DFT results

| compound | space group | method | result |
|---|---|---|---|
| C₁₀H₁₀N₁₂O₂Zn | P2₁/c, no. 14 | r²SCAN+rVV10 shifted to the HSE06 gap | n(589 nm) at 49° from c 1.53; refractive index n along [010] at λ = 589 nm 1.89; n(589 nm) at 31° from the a axis 2.08 |
| K3SmTb2O6 | C2/m | r²SCAN shifted to the HSE06 gap | refractive index n for 589 nm light polarised normal to (001) 1.79; refractive index n along [100] at λ = 589 nm 1.87; refractive index n along [010] at λ = 589 nm 1.87 |